r2SCAN+rVV10 gives Pt$_{3}$Cs$_{2}$Po$_{4}$ [#69] a mean atoms-in-molecules (AIM) basin volume for Cs of 38.4 Å^3, a mean atoms-in-molecules (AIM) basin volume for Pt of 26.7 Å^3 and a mean atoms-in-molecules (AIM) basin volume for Po of 39.0 Å^3.